First-principles data

| formula | symmetry | case | theory | result |
|---|---|---|---|---|
| strontium lanthanum carbide Sr4La5C18 | No. 12 | - | r2SCAN | minimum plasma frequency over polarization directions 2.87 eV; intermediate principal plasma energy normalized to the largest 0.91; flat-surface solar absorptance 46 %; luminous transmittance in daylight (10 nm film) 94 %; plasmonic quality factor −ε1/ε2 at 633 nm 1.83; reflectance (633 nm) 44 % |
| F5 Hg2 Te1 | No. 8 | - | r2SCAN | minimum plasma frequency over polarization directions 0.24 eV; intermediate principal plasma energy normalized to the largest 0.05; flat-surface solar absorptance 64 %; luminous transmittance in daylight (10 nm film) 98 %; plasmonic quality factor −ε1/ε2 at 633 nm 0.00; reflectance (633 nm) 38 % |
| InGaHf2N2Cl2 | P-3 | wavelength: 633, thickness: 10 | r2SCAN+rVV10 | minimum plasma frequency over polarization directions 0.03 eV; intermediate principal plasma energy normalized to the largest 1; spectral width of the transparent region above the lowest plasmon frequency 0.52 eV; reflectance (633 nm) 72 %; plasmonic quality factor −ε1/ε2 at 633 nm 0.44; CIE 1976 lightness (L*) 86 |
| Br1 Hf1 S1 | No. 160 | - | r2SCAN+rVV10 | minimum plasma frequency over polarization directions 0.39 eV; intermediate principal plasma energy normalized to the largest 1; flat-surface solar absorptance 76 %; luminous transmittance in daylight (10 nm film) 67 %; plasmonic quality factor −ε1/ε2 at 633 nm 0.00; reflectance (633 nm) 25 % |
| zirconium sulfide Zr3S | No. 63 | wavelength: 633, thickness: 10 | PBEsol | minimum plasma frequency over polarization directions 2.35 eV; intermediate principal plasma energy normalized to the largest 0.97; reflectance (633 nm) 59 %; plasmonic quality factor −ε1/ε2 at 633 nm 0.11; CIE 1976 lightness (L*) 80; CIELAB red–green component 1 |
| α-diplatinum silicide | - | wavelength: 633, thickness: 10 | PBEsol | minimum plasma frequency over polarization directions 6.05 eV; intermediate principal plasma energy normalized to the largest 0.66; reflectance (633 nm) 63 %; plasmonic quality factor −ε1/ε2 at 633 nm 0.34; CIE 1976 lightness (L*) 82; CIELAB red–green component 0.00 |
| Ba16NiZn2Si29 | Pmm2 | wavelength: 633, thickness: 10 | r2SCAN+rVV10 | minimum plasma frequency over polarization directions 1.45 eV; intermediate principal plasma energy normalized to the largest 0.54; reflectance (633 nm) 42 %; plasmonic quality factor −ε1/ε2 at 633 nm 0.10; CIE 1976 lightness (L*) 65; CIELAB red–green component 7 |
| barium tin bromide Ba9Sn5Br16 | No. 156 | - | r2SCAN | minimum plasma frequency over polarization directions 0.00 eV; intermediate principal plasma energy normalized to the largest 1; flat-surface solar absorptance 64 %; luminous transmittance in daylight (200 nm film) 2 %; plasmonic quality factor −ε1/ε2 at 555 nm 0.00; reflectance (555 nm) 28 % |
| As1 Cu1 O1 Y1 | No. 129 | - | r2SCAN | minimum plasma frequency over polarization directions 1.48 eV; intermediate principal plasma energy normalized to the largest 1; flat-surface solar absorptance 57 %; plasmonic quality factor −ε1/ε2 at 555 nm 0.00; reflectance (555 nm) 21 % |
| strontium bismuth oxide Sr2BiO4 | No. 55 | - | r2SCAN | minimum plasma frequency over polarization directions 1.20 eV; intermediate principal plasma energy normalized to the largest 0.53; flat-surface solar absorptance 83 %; luminous transmittance in daylight (10 nm film) 87 %; plasmonic quality factor −ε1/ε2 at 633 nm 0.00; reflectance (633 nm) 14 % |
| titanium(III) oxyfluoride | No. 123 | - | r2SCAN | minimum plasma frequency over polarization directions 1.67 eV; intermediate principal plasma energy normalized to the largest 1; flat-surface solar absorptance 31 %; plasmonic quality factor −ε1/ε2 at 555 nm 1.91; reflectance (555 nm) 48 % |
| strontium platinum oxide Sr4Pt6O19 | No. 197 | wavelength: 633, thickness: 10 | PBEsol | minimum plasma frequency over polarization directions 0.83 eV; intermediate principal plasma energy normalized to the largest 1; reflectance (633 nm) 20 %; plasmonic quality factor −ε1/ε2 at 633 nm 0.00; CIE 1976 lightness (L*) 49; CIELAB red–green component 10 |